Computed values

formula & symmetry & theory & result \\
\hline
Be$_{13}$C$_{5}$N$_{2}$ & P4/mmm, No. 123 & DFT-r2SCAN & volume of the unit cell 145.6 Å³; number of atoms in the cell 20 \\
RuCu3Al3 & R3m & PET-OMat-S (machine-learned potential) & volume of the unit cell (hexagonal axes, Z = 3) 286.9 Å³ \\
Sn$_{2}$TeBr$_{2}$ & R-3m, No. 166 & HSE06+D3 & volume of the unit cell (hexagonal axes, Z = 3) 480.3 Å³ \\
α-UO3 & P-3m1 & SevenNet-0 (machine-learned potential) & volume of the unit cell 51.98 Å³; number of formula units Z 1; volume per atom 13.00 Å³ \\